First-principles data

Calculations on Zr2VRh (space group P4/mmm) with optPBE-vdW yield a unit cell volume of 72.10 Å³ and a number of atoms in the cell of 4.
With PBEsol, we obtain for TiWTaC3 (space group P3m1) a unit cell volume of 62.23 Å³, a number of formula units Z of 1 and a volume per atom of 10.37 Å³.
Calculations on SrBiSbO6 (space group P312) with PBE+D3 yield a unit cell volume (9 atoms) of 144.9 Å³ and a volume per atom of 16.10 Å³.
With optB88-vdW, we obtain for CaO (calcium oxide) (space group P63/mmc) a unit cell volume (4 atoms) of 55.46 Å³ and a volume per atom of 13.87 Å³.
With r2SCAN, we obtain for BaMg4Ag (space group Pmma) a unit cell volume of 333.4 Å³, a number of atoms in the cell of 12 and a volume per atom of 27.78 Å³.
Calculations on MnS (space group Fm-3m) with PBE yield a unit cell volume (Z = 4) of 131.6 Å³.
Calculations on AgGaO2 (silver gallium oxide) (space group P4/mmm) with r²SCAN+rVV10 yield a unit cell volume (4 atoms) of 50.42 Å³.
Calculations on Mg2Co3As (space group R-3m) with PBEsol yield a unit cell volume (hexagonal axes, 18 atoms) of 236.3 Å³ and a volume per atom of 13.13 Å³.
Calculations on CoFe (space group Fd-3m) with PBEsol yield a unit cell volume of 338.2 Å³, a number of atoms in the cell of 32 and a volume per atom of 10.57 Å³.
Calculations on LaRuBN (space group P4/nmm) with r2SCAN yield a unit cell volume (8 atoms) of 112.0 Å³.
Calculations on V2Ru4GaSi (space group P42/mmc) with MACE-MPA-0 (machine-learned potential) yield a unit cell volume of 213.7 Å³, a number of formula units Z of 2 and a volume per atom of 13.36 Å³.
With r2SCAN, we obtain for LiInS2 (lithium thioindate) (space group I41/amd) a unit cell volume of 302.4 Å³ and a number of atoms in the cell of 16.